According to r²SCAN shifted to the HSE06 gap + spin-orbit coupling, RbPbBiBr6 (space group P-31c, No. 163) has a refractive index perpendicular to the c axis at 589 nm of 2.22 and a refractive index for 589 nm light polarised parallel to the c-axis of 2.18.

According to r²SCAN shifted to the HSE06 gap, NaPdUS3 (space group Cmcm) has a n (E ∥ a, λ = 589 nm) of 2.47, a refractive index n_b at 589 nm of 2.49 and a refractive index for 589 nm light polarised parallel to the c-axis of 3.22.

According to r²SCAN+rVV10 shifted to the HSE06 gap, Rb6HCl2F3 (space group C2/m, No. 12) has a refractive index n_b at 589 nm of 1.54, a real part of the refractive index at 589 nm with the electric field 49° off the a axis of 1.54 and a refractive index (589 nm, 35° from c) of 1.55.

At the r²SCAN+rVV10 shifted to the HSE06 gap level, C8H6Br2O (space group P212121) shows a n (E ∥ a, λ = 589 nm) of 1.72, a refractive index n_b at 589 nm of 1.89 and a refractive index for 589 nm light polarised parallel to the c-axis of 2.07.